First-principles data

When monoclinic Ga2Se3S2 (space group Cm) is calculated with DFT-LDA, the conventional cell volume (14 atoms) is 306.3 Å³.
When tetragonal NaTaO3 (space group P4/mbm) is calculated with GGA-PBE, the conventional cell volume is 122.7 Å³ and the number of formula units Z is 2.
When monoclinic Sr2GeSb2 (space group P2_1/c) is calculated with r2SCAN+rVV10, the conventional cell volume (Z = 4) is 643.6 Å³ and the volume per atom is 32.18 Å³.
We ran r²SCAN on Al2SSeTe (space group Cm) and found that its conventional cell volume is 267.7 Å³ and its number of atoms in the cell is 10.
When HoIr2 (space group Fd-3m) is calculated with rev-vdW-DF2, the conventional cell volume is 424.6 Å³, the number of formula units Z is 8 and the volume per atom is 17.69 Å³.
We ran r2SCAN+rVV10 on tetragonal Ni5GaSe2 (space group I4/mmm) and found that its conventional cell volume (Z = 2) is 231.2 Å³.
We ran r2SCAN+D4 on Ta4SeS (space group P4mm) and found that its conventional cell volume is 108.5 Å³ and its number of formula units Z is 1.
When hexagonal LaCu3Ni2 (space group P6/mmm) is calculated with GGA-PBEsol, the conventional cell volume is 86.23 Å³, the number of atoms in the cell is 6 and the volume per atom is 14.37 Å³.
When orthorhombic perovskite cesium calcium iodide is calculated with r2SCAN+rVV10, the conventional cell volume (20 atoms) is 862.8 Å³.
When rhombohedral Hg5S3SeTe (space group R3m) is calculated with HSE, the conventional cell volume (hexagonal axes, 30 atoms) is 852.5 Å³ and the volume per atom is 28.42 Å³.
When monoclinic InGaO3 (space group C2/m) is calculated with MACE-MPA-0 (machine-learned potential), the conventional cell volume is 239.8 Å³ and the number of atoms in the cell is 20.
We ran r2SCAN+U on orthorhombic Sr2LaCoO5 (space group Pmma) and found that its conventional cell volume (18 atoms) is 249.8 Å³.
When Zn2MoO4(SeO3) (space group P21) is calculated with BLYP (remark: it relaxed far from the starting structure), the conventional cell volume is 400.8 Å³ and the number of formula units Z is 2.
We ran r2SCAN+D4 on orthorhombic Na3Ba2CaP2Sb (space group Amm2) and found that its conventional cell volume (18 atoms) is 508.2 Å³ and its volume per atom is 28.23 Å³.
When trigonal Al3PAs2 (space group P3m1) is calculated with revPBE, the conventional cell volume (6 atoms) is 138.6 Å³ and the volume per atom is 23.10 Å³.
We ran GGA-PBE on monoclinic YSc3Al2N6 (space group C2) and found that its conventional cell volume (Z = 2) is 267.9 Å³.